Simulation summary

According to RPBE, the La5Sb2Te (001) surface [P4/mmm, #123] (remark: on the La side of (001), next to La and Sb) has a RPBE dissociative adsorption energy of N2 (adjacent fragments) of -2.40 eV.